DFT results

palladinite (PdO) by r2SCAN => third-law entropy at 298.15 K 40.38 J/(mol K) [experiment: standard entropy 9.4 cal/(mol K) (298 K)]
MgCaS2 (#166) by PBEsol => third-law entropy at 298.15 K 106.60 J/(mol K)